Calculations on Y3La5Mg4 in I4/mmm with PET-OMat-S (machine-learned potential) yield a cell volume of 760.2 Å³ and a number of atoms in the cell of 24.
Calculations on Ti2Zr2B3 in C2/m with r2SCAN yield a unit cell volume of 209.5 Å³ and a number of atoms in the cell of 14.
Calculations on TiRh2Zn in Fm-3m with r2SCAN+D3(BJ)-ATM yield a unit cell volume of 219.4 Å³ and a number of formula units Z of 4.
With r2SCAN+rVV10, we obtain for NiCoW2Si2 in R-3m a cell volume V (hexagonal axes, 18 atoms) of 259.9 Å³.
Calculations on PdCs2F6 in Fm-3m with LDA yield a unit cell volume of 646.4 Å³ and a number of formula units Z of 4.
Calculations on NbTaAs2P2 in Cm with PBEsol yield a unit cell volume (24 atoms) of 399.7 Å³.
With vdW-DF3-opt2, we obtain for CuSeS in P213 a unit-cell volume (12 atoms) of 210.8 Å³ and a volume per atom of 17.57 Å³.
With rev-vdW-DF2, we obtain for V2Se in P4/nmm a unit cell volume (Z = 2) of 94.33 Å³.
With PBEsol, we obtain for Ba2TaIrO6 in P4/mmm a unit cell volume of 133.0 Å³ and a number of atoms in the cell of 10.
With LDA, we obtain for AlGa3BP5 in Imm2 a unit cell volume (Z = 2) of 357.6 Å³.
With PBE+D3(BJ), we obtain for BiSbSe3 in P21/m a cell volume (10 atoms) of 273.3 Å³.
With SevenNet-l3i5 (machine-learned potential), we obtain for wurtzite magnesia a cell volume of 48.85 Å³, a number of atoms in the cell of 4 and a volume per atom of 12.21 Å³.
Calculations on Cu2GeSeTe2 in Cmc21 with PBEsol yield a unit cell volume of 587.2 Å³ and a number of formula units Z of 4.
With r2SCAN+rVV10, we obtain for InCsBr4 in Pnma a conventional cell volume of 944.4 Å³ and a number of formula units Z of 4.
With PBE, we obtain for Rh2O3(II)-type aluminium oxide a volume of the unit cell (Z = 4) of 171.4 Å³ and a volume per atom of 8.570 Å³.
With PBEsol+D3(BJ), we obtain for LiC in I41/acd a unit cell volume of 357.6 Å³ and a number of formula units Z of 16.